DFT results

Cs2Pd3Si3 (P-62m); GGA-PBEsol; magnetization M 0.00 μB/atom
BaHfI6 (P312); HSE06+D3; magnetization M 0.00 μB/atom
ordered Rb1.5Na0.5MoO4 (P-3m1); HSE06; magnetization M 0.00 μB/atom
Nb4Si3Ta2 (I4/mcm); GGA-PBE; magnetization M 0.00 μB/atom
CsCl-type CdY; r²SCAN; magnetization M 0.00 μB/atom
CaCl4Pd (P-421m); r2SCAN+rVV10; magnetization M 0.00 μB/atom
ordered Ga0.5Al0.5 (C2/m); r²SCAN; magnetization M 0.00 μB/atom
Ti2RuC (P4/mmm); r²SCAN; magnetization M 0.00 μB/atom
B2Re5W (Amm2); r²SCAN; magnetization M 0.00 μB/atom
AuInMg (P42/mmc); r²SCAN; magnetization M 0.00 μB/atom
Ag2LaPt (Cmcm); GGA-PBE; magnetization M 0.00 μB/atom
Li3FeSb2 (I-42d); r²SCAN; magnetization M 0.00 μB/atom
Ac2O9Zr3 (Pmma); r²SCAN; magnetization M 0.00 μB/atom
F7LiV2 (C2/c); r2SCAN+U (remark: the magnetic order is undecided); magnetization M 0.40 μB/atom
Mg2PdRh (Fm-3m); r²SCAN; magnetization M 0.00 μB/atom
Cs3Zn4Sb5O18 (P-1); r2SCAN+rVV10; magnetization M 0.00 μB/atom